Simulation summary

[r2SCAN meta-GGA] Pd5Ni4(010) surface (space group Immm, No. 71), film thickness 8.0 Å: E_surf = 2.0 J/m2
[r2SCAN meta-GGA] Y2SiTe(001) surface (space group I41/amd, No. 141): E_surf = 0.7 J/m2
[DFT (PBEsol)] HfZrAsP (space group R3m), (11-20) surface, 5.5 Å film: E_surf = 1.9 J/m2
[r2SCAN meta-GGA] Mo3Al2C (space group P4132), (211) surface: E_surf = 2.3 J/m2
[DFT (PBEsol)] PtCu3(100) surface (space group I4/mmm, No. 139), film thickness 7.4 Å: E_surf = 2.0 J/m2
[r2SCAN+rVV10] BaAs3 (space group C2/m), (001) surface, ending in Ba over As: E_surf = 0.5 J/m2
[r2SCAN meta-GGA] Cs6Ni5F16(110) surface (space group Cmce, No. 64): E_surf = 0.3 J/m2
[r2SCAN meta-GGA] fluorite-type PtAl2(311) surface, film thickness 10.7 Å: E_surf = 1.9 J/m2
[r2SCAN meta-GGA] SiO2 (space group C2/m), (010) surface: E_surf = 1.2 J/m2 [observed: SiO2 (amorphous): mean surface energy 0.26 J/m² (296 K, total surface energy (enthalpy), heat of solution)]
[r2SCAN meta-GGA] Fe5B3(211) surface (space group I4/mcm, No. 140): E_surf = 2.9 J/m2
[DFT (PBEsol)] Pd8InB (space group P3m1), (10-10) surface: E_surf = 1.7 J/m2
[r2SCAN+rVV10] RbAlTe2(301) surface (space group I4/mcm, No. 140): E_surf = 0.4 J/m2